Experimentally, NH4H2PO4 (I-42d) has an optical gap of 6.8 eV (approximate one-photon absorption edge). Within HSE06 hybrid DFT, orthorhombic NH4H2PO4 [P2_12_12_1, No. 19] is found to have a calculated bandgap of 7.2 eV.
orthorhombic C6H4CuNO2 [Fdd2, No. 43] was studied in HSE06 hybrid DFT, where its calculated bandgap equals 2.2 eV.
Within r2SCAN meta-GGA, orthorhombic Pd5Pt6Bi [Immm, No. 71] is found to have a principal component of the electric field gradient at the bismuth site of 9.91 ×10²¹ V/m², a (V_xx − V_yy)/V_zz at the Bi site of 0.81, an absolute value of the nuclear quadrupole coupling constant of bismuth of 101 MHz and a highest Bi NQR frequency of 15.9 MHz.
Within r2SCAN meta-GGA, hexagonal Zr5Al3S [P6_3/mcm, No. 193] is found to have a ⟨V_Bader⟩(Zr) of 17.1 Å3, a ⟨V_Bader⟩(Al) of 24.5 Å3 and a ⟨V_Bader⟩(S) of 19.1 Å3.
Within r2SCAN+rVV10 shifted to the HSE06 gap, trigonal HgInSeCl [P3m1, No. 156] is found to have an ordinary index n_o at 589 nm (E ⊥ c) of 2.60 and a n_c(589 nm) of 2.69.
HfZr2Se3Te3 [Cm] was studied in GGA-PBEsol, where its DOS within ~0.2 eV of E_F equals 0.219 states/eV per atom.
trigonal EuAg2Te2 [P-3m1, No. 164] was studied in r2SCAN+rVV10 shifted to the HSE06 gap, where its calculated absorption threshold measured from the band-gap energy equals 0.03 eV, its lowest photon energy with direct absorption coefficient α_dir ≥ 10 μm⁻¹ equals 2.05 eV, its direct optical absorption coefficient α at λ = 589 nm equals 15 per μm and its ideal solar cell efficiency for a 0.5 μm thick absorber with direct absorption only equals 30.4 %.
the GaN(000-1)/TiCo2Ga interface was studied in r2SCAN with HSE06 band edges (remark: this method failed its lab check), where its n-type barrier height equals 1.00 eV and its p-type barrier height equals 2.16 eV.
Within LAK, hexagonal Hf4Al3 [P6/mmm, No. 191] is found to have an average volume per atom of 20 Å3/atom.
Within r2SCAN meta-GGA, monoclinic Y3NiPt8 [Cm, No. 8] is found to have a 4d-projected local density of states at the Fermi level per eV per yttrium atom of 0.42, a 3d-projected local density of states at the Fermi level per eV per nickel atom of 0.83 and a 5d-projected local density of states at the Fermi level per eV per platinum atom of 0.42.
Within r2SCAN meta-GGA, tetragonal Pb2HfO6 [P4_2/mnm, No. 136] is found to have a principal component of the electric field gradient at the lead site of 13.4 ×10²¹ V/m², a (V_xx − V_yy)/V_zz at the Pb site of 0.16, a principal component of the electric field gradient at the hafnium site of 17.7 ×10²¹ V/m², a (V_xx − V_yy)/V_zz at the Hf site of 0.48, an absolute value of the nuclear quadrupole coupling constant of hafnium of 1443 MHz and a highest Hf NQR frequency of 302 MHz.
Within rVV10, trigonal HfTi4Se10 [P-3m1, No. 164] (remark: without LO-TO splitting) is found to have an ω_max(Γ) of 285 1/cm.
tetragonal TaMn4Ni15 [P4/mmm, No. 123] was studied in r2SCAN meta-GGA, where its ⟨V_Bader⟩(Ta) equals 12.2 Å3, its ⟨V_Bader⟩(Mn) equals 10.1 Å3 and its ⟨V_Bader⟩(Ni) equals 11.6 Å3.
CB electrons in orthorhombic ThCr2B6 [Immm, No. 71] was studied in r2SCAN + spin-orbit coupling (remark: The undoped crystal's own electrons and holes change the coefficient by 10 μV/K or more up to 10²¹ per cm³ at 300 K, up to 10²¹ at 600 K and up to 10²¹ at 900 K, and the second set's often at heavier doping and lower temperature too. Those values, of which some even have their sign reversed, hang on the overlap, and on giving electrons and holes the same relaxation time. r2SCAN can close a real gap), where its Seebeck coefficient (1e+18 cm⁻³ doping, 900 K) equals 15 μV K⁻¹, its Seebeck coefficient (1e+19 cm⁻³ doping, 900 K) equals 15 μV K⁻¹, its Seebeck coefficient (1e+20 cm⁻³ doping, 900 K) equals 15 μV K⁻¹ and its Seebeck coefficient (1e+21 cm⁻³ doping, 900 K) equals 12 μV K⁻¹.
Within HSE06 hybrid DFT, substitutional terbium on the calcium site (Tb_Ca) in orthorhombic Ca2AgBiS4 [Fmm2, No. 42] (remark: 4f levels left out) is found to have a (+1/0) charge transition level above the VBM of 1.31 eV and a (+1/0) charge transition level below the CBM of 0.00 eV.
monoclinic BaCuGaP2 [P2_1/c, No. 14] was studied in r2SCAN meta-GGA, where its average volume per atom equals 20 Å3/atom.